DFT results

formula & symmetry & case & functional & result \\
\hline
SrGe₃Cl₈ & Cm & - & r²SCAN+rVV10 shifted to the HSE06 gap & energy at which direct absorption first reaches 1 per micrometre 3.29 eV; theoretical E_onset − Eg 0.03 eV; energy at which direct absorption first reaches 10 per micrometre 3.31 eV; α_dir(589 nm) 0.00 per μm; photovoltaic efficiency limit of a 0.5 μm film from direct optical transitions 2.3 % \\
VFeGaC & P-3m1 & - & GGA-PBEsol & K0 197 GPa \\
Zr₅Zn₄Ga & P4/mmm & - & r²SCAN & atomic volume 18.4 Å³/atom \\
Hg₆TeS₃Se₂ & - & 2D sheet, strained +2.4% along both in-plane axes & r²SCAN & theoretical Eg^dir 0.658 eV \\
Cs₂BaCd₂S₄ & C2/m & - & r²SCAN+rVV10 shifted to the HSE06 gap & energy at which direct absorption first reaches 1 per micrometre 2.93 eV; theoretical E_onset − Eg 0.08 eV; energy at which direct absorption first reaches 10 per micrometre 4.06 eV; α_dir(589 nm) 0.00 per μm; photovoltaic efficiency limit of a 0.5 μm film from direct optical transitions 5.0 % \\
Mg₈Ru₅Os₃B₃₂ & Pmm2 & - & r²SCAN+rVV10 & crystal density 5.97 g/cm³; energy above the convex hull of competing phases 59 meV per atom; cohesive energy per atom 5.92 eV atom⁻¹; DOS at the Fermi level 0.26 per eV per atom \\
BaSb₂(1 0 0) slab & P2₁/m & terminated by Ba over Sb & r²SCAN+rVV10 & mean of the two principal surface stresses (tension positive) 0.3 N/m \\
ReTc₂N & P-6m2 & - & r²SCAN & ΔHf -0.23 eV atom⁻¹ \\
Al₄Si & I4/m & point defect Alᵢ & r²SCAN & change in total cell magnetisation on addition of one aluminum atom 0.00 μ_B \\
Ru₂TaAl & P4/mmm & - & r²SCAN & interband ε2 at 3 eV 28; interband ε2 at 5 eV 13 \\
Tl₂PbThS₄ & P2/m & - & r²SCAN shifted to the HSE06 gap with spin–orbit coupling & theoretical E_onset − Eg 0.48 eV; energy at which direct absorption first reaches 10 per micrometre 2.72 eV; α_dir(589 nm) 3.0 per μm; photovoltaic efficiency limit of a 0.5 μm film from direct optical transitions 17.5 % \\
HgF₂(110)/GaAs(110) stack & - & - & r²SCAN+rVV10 & work of separation W_sep 2.01 J/m^2; shortest distance across the interface 1.84 Å \\
La₂Cu₇Al & P-4m2 & - & r²SCAN & optical dielectric constant (real part, 633 nm) -10; imaginary part of the dielectric function at 633 nm 13 \\
K₂UBr₄Cl₂ & C2/m & - & r²SCAN+U & modulus of the U atomic spin moment with SO coupling 1.78 μ_B; total spin moment M_spin with spin–orbit coupling (SOC) 1.90 μB per formula unit \\
KGdGeS₄(1 0 -4) slab & P2₁ & terminated by K (out of K₂Gd₂) over S, a half layer of K₂Gd₂, Ge, 3 S, S, 3 S, Ge, KGd₂ (out of K₂Gd₂) and Ge, from the bulk band edges & r²SCAN+rVV10 & surface EA 1.53 eV \\
Cu₂CdSnTe₂S₂ & I-42m & configurationally random alloy & HSE & gap from the valence-band maximum to the conduction-band edge at zone-boundary k = (0.5, 0.5, 0) 1.12 eV \\